Computed values

1. Zn3STe2 in No. 44: PET-OMAD-S (machine-learned potential) unit cell volume 297.2 Å³, number of atoms in the cell 12
2. YPd in No. 63: DFT (r2SCAN) unit cell volume 178.4 Å³, number of atoms in the cell 8, volume per atom 22.30 Å³
3. AgSn4 in Ccce: DFT (r2SCAN) unit cell volume (Z = 4) 513.2 Å³, volume per atom 25.66 Å³
4. CaSnWO6 in No. 163: DFT (r2SCAN) unit cell volume (18 atoms) 240.1 Å³
5. Ca6N3I2Br in No. 164: DFT (r2SCAN) unit cell volume 263.5 Å³, number of formula units Z 1
6. Pb2ZrSnO6 in No. 123: DFT (PBE) unit cell volume 143.5 Å³, number of atoms in the cell 10, volume per atom 14.35 Å³
7. Al4As3N in No. 221: DFT (r2SCAN) unit cell volume (Z = 1) 127.6 Å³
8. Y2MgVO6 in P21/c: r2SCAN+U unit cell volume 221.6 Å³, number of atoms in the cell 20
9. TaVS5 in I4mm: MACE-MPA-0 (machine-learned potential) unit cell volume 454.5 Å³, number of atoms in the cell 14
10. Na3AgO2 in Ibam: DFT (r2SCAN) unit cell volume (24 atoms) 344.4 Å³
11. AlGa3P2As2 in No. 160: DFT (r2SCAN) unit cell volume (hexagonal axes) 515.9 Å³, number of formula units Z 3, volume per atom 21.50 Å³
12. Ba2CaIn3Sn4 in No. 115: DFT (r2SCAN) unit cell volume (Z = 1) 325.6 Å³
13. WTi2Se6 in No. 162: DFT (PBEsol) unit cell volume (Z = 1) 188.3 Å³
14. La5Bi3 in P63/mcm: PET-OMAD-S (machine-learned potential) unit cell volume (16 atoms) 531.3 Å³
15. PtGe2 in No. 58: PET-MAD-S 1.6 (machine-learned potential) unit cell volume 106.9 Å³, number of atoms in the cell 6
16. beta-HfB2O5: DFT (r2SCAN) unit cell volume (32 atoms) 271.7 Å³, volume per atom 8.490 Å³
17. Sr3Ga2As4 in C2/c: hybrid DFT (HSE06) unit cell volume (36 atoms) 974.9 Å³
18. Cu4Cd2SnSiS2Se6 in No. 8: SevenNet-l3i5 (machine-learned potential) unit cell volume 746.0 Å³, number of formula units Z 2
19. ZrTiHSe in No. 129: r2SCAN+rVV10 unit cell volume 121.8 Å³, number of formula units Z 2
20. C18H22N4O6 in No. 2: r2SCAN+rVV10 unit cell volume (50 atoms) 429.0 Å³
21. Ba3OsON4 in No. 140: DFT (r2SCAN) unit cell volume 659.2 Å³, number of atoms in the cell 36
22. ScVFeSi2 in No. 12: DFT (r2SCAN) unit cell volume (Z = 4) 294.8 Å³, volume per atom 14.74 Å³
23. Ca4Ag2Ga in No. 166: DFT (PBEsol) unit cell volume (hexagonal axes) 568.3 Å³, number of atoms in the cell 21, volume per atom 27.06 Å³
24. Hg5Se3Te2 in No. 160: MACE-MPA-0 (machine-learned potential) unit cell volume (hexagonal axes) 1005 Å³, number of formula units Z 3